Calculated properties

crystal; symmetry; functional; remark; result
MnVN2; R-3m; DFT-PBE; -; "cell volume (hexagonal axes, Z = 3) 104.8 Å³; volume per atom 8.734 Å³"
VPt4Se10; C2/m; rev-vdW-DF2; -; "unit cell volume 622.1 Å³; number of formula units Z 2"
AuCd5; P-62m; PET-OMat-S (machine-learned potential); doubtful: it relaxed to a cell whose proportions differ from the given one's by over 8%; "cell volume 129.0 Å³; number of atoms in the cell 6"
Cs2SnBr2Cl2; I4/mmm; r2SCAN+rVV10; -; unit cell volume (14 atoms) 541.8 Å³
HfSiC2; R3m; PET-OMAD-S (machine-learned potential); -; unit cell volume (hexagonal axes, Z = 3) 156.4 Å³
Sc5Pd2In4; Pbam; DFT-r2SCAN; -; "cell volume 456.7 Å³; number of atoms in the cell 22"
Sc4Au3Sn; C2/m; PET-OMAD-S (machine-learned potential); -; "unit-cell volume 313.6 Å³; number of formula units Z 2"
BTe3O3F15; P6_3/m; r2SCAN+D3(BJ); -; "unit cell volume 621.7 Å³; number of atoms in the cell 44"
Sc2MnNi2Sn; P-3m1; MACE-MPA-0 (machine-learned potential); -; "unit-cell volume 97.85 Å³; number of formula units Z 1"
6H-SiC; -; Vashishta (force field); -; unit-cell volume (12 atoms) 123.8 Å³
PbZr2N2; P4/nmm; DFT-r2SCAN; -; volume of the unit cell (10 atoms) 166.0 Å³
K3Cu3As2; R-3m; DFT-HSE06; -; cell volume (hexagonal axes, 24 atoms) 606.2 Å³
Ta3Al2; P4/mbm; DFT-PBEsol; -; "conventional cell volume 165.5 Å³; number of formula units Z 2; volume per atom 16.55 Å³"
MgTe2; Pnnm; r2SCANh; -; "conventional cell volume (6 atoms) 182.3 Å³; volume per atom 30.38 Å³"
BiAlO3; P4mm; OFR2; -; volume of the conventional unit cell (5 atoms) 58.66 Å³
Rb2AgVSe4; Fddd; SevenNet-0 (machine-learned potential); -; "unit cell volume 2099 Å³; number of formula units Z 8; volume per atom 32.80 Å³"
KCuH3; I4/mcm; PBE+D3(BJ); -; "cell volume V 222.9 Å³; number of atoms in the cell 20; volume per atom 11.14 Å³"
BaAuIn5; P4/mmm; DFT-HSE06; -; "volume of the conventional unit cell (7 atoms) 192.9 Å³; volume per atom 27.56 Å³"
La2CuGe; Fm-3m; DFT (LDA); -; "volume of the conventional unit cell 377.7 Å³; number of formula units Z 4"
Ca4GaP; P4/mmm; DFT-PBEsol; -; "unit cell volume (Z = 1) 173.2 Å³; volume per atom 28.87 Å³"
SrF2; Pnma; DFT-PBE; -; unit cell volume (12 atoms) 181.7 Å³
CdSbP; C2; r2SCAN+rVV10; -; "unit cell volume 315.1 Å³; number of atoms in the cell 12"
Sb3AsNb4O16; P1; DFT-r2SCAN; -; "unit cell volume 337.4 Å³; number of formula units Z 1; volume per atom 14.06 Å³"
IrCuNi2Al4; R-3m; DFT-r2SCAN; -; conventional cell volume (hexagonal axes, Z = 3) 300.2 Å³
Ba3In2Sb4; C2/m; DFT-r2SCAN; -; volume of the unit cell (Z = 2) 669.3 Å³
Ag4O3; I41/amd; BEEF-vdW; -; "volume of the conventional unit cell 484.7 Å³; number of atoms in the cell 28; volume per atom 17.31 Å³"
ordered Hf0.25Ti0.75O2; C2/m; SevenNet-l3i5 (machine-learned potential); -; "unit cell volume 268.5 Å³; number of atoms in the cell 24"
SnO; Pmn21; PBEsol+D3; doubtful: it relaxed to a cell whose proportions differ from the given one's by over 8%; "volume of the conventional unit cell 68.14 Å³; number of atoms in the cell 4"
SrCaTi4O10; P1; DFT-PBEsol; -; "volume of the conventional unit cell 206.0 Å³; number of atoms in the cell 16"
ordered Ge0.25Si0.75; R3m; GFN1-xTB (tight binding); -; "cell volume V (hexagonal axes) 270.4 Å³; number of atoms in the cell 12"
orthorhombic Ca2Si; -; r2SCAN+rVV10; -; "volume of the unit cell (12 atoms) 326.9 Å³; volume per atom 27.24 Å³"
InGa3As4; P-4m2; GFN1-xTB (tight binding); -; "unit-cell volume 194.8 Å³; number of formula units Z 1"